First-principles data

With r2SCAN+rVV10, we obtain for Rh(111) on an AlB2-type YSi2(11-20) substrate a work of separation of 4.06 J/m^2, a shortest interatomic distance across the interface of 2.30 Å and a work function difference (Rh minus YSi2) of 1.42 eV.
Calculations on ZrGe2(021) on a Pt(111) substrate with r2SCAN+rVV10 yield a work of separation of 3.50 J/m^2, a shortest interatomic distance across the interface of 2.35 Å and a work function difference (ZrGe2 minus Pt) of -1.19 eV.